Computed values

[r2SCAN with HSE06 band edges] HgCdO2 [C2/m], La on Hg's site (remark: further charges may be stable; The perfect crystal gains by a distortion that a defect or a carrier set off in the larger supercell, so it is probably unstable at 0 K, and these numbers are for the undistorted form): E(+1/0) - E_VBM = 1.86 eV, E_CBM - E(+1/0) = 0.07 eV
[r2SCAN with HSE06 band edges] fergusonite LuNbO4 [C2/c], Lu vacancy (remark: further charges may be stable): E(+2/+1) - E_VBM = 1.12 eV, E_CBM - E(+2/+1) = 4.11 eV, E(+1/0) - E_VBM = 1.21 eV, E_CBM - E(+1/0) = 4.02 eV, E(0/−1) - E_VBM = 1.30 eV, E(−1/−3) - E_VBM = 1.33 eV
[DFT (r2SCAN)] monoclinic ZrO2, (Si(Zr) + La(Zr)) complex (remark: the host may rearrange around La_Zr–Si_Zr(+1)): E(+1/0) - E_VBM = -0.15 eV
[DD-RSH-CAM] BaY2Te4 [Pnma], point defect V(Te), site 4c at 0.37 0.25 0.53 (remark: further charges may be stable): E(+2/+1) - E_VBM = 1.48 eV, E_CBM - E(+2/+1) = 0.11 eV, E(+1/0) - E_VBM = 1.56 eV, E_CBM - E(+1/0) = 0.03 eV
[hybrid DFT (HSE06)] beta-Ba2TiO4, point defect N(O), site 4e at 0.28 0.01 0.57 (remark: further charges may be stable): E(0/−1) - E_VBM = 2.56 eV, E_CBM - E(0/−1) = 3.20 eV
[hybrid DFT (HSE06)] ZnInGaO4 [R3m], point defect Ba(In) (remark: further charges may be stable): E(0/−1) - E_VBM = 0.53 eV, E_CBM - E(0/−1) = 2.50 eV
[r2SCAN with HSE06 band edges] Ba2Y2O5 [C2/m], point defect Y(Ba) (remark: further charges may be stable): E(+1/0) - E_VBM = 4.32 eV, E_CBM - E(+1/0) = 0.03 eV
[r2SCAN with HSE06 band edges] Y4Al2O9 [P21/c], Co on Y's site, site 4e at 0.28 0.09 0.81: E(+2/+1) - E_VBM = 0.82 eV, E_CBM - E(+2/+1) = 5.30 eV, E(+1/0) - E_VBM = 1.39 eV, E_CBM - E(+1/0) = 4.74 eV, E(0/−1) - E_VBM = 2.81 eV, E_CBM - E(0/−1) = 3.32 eV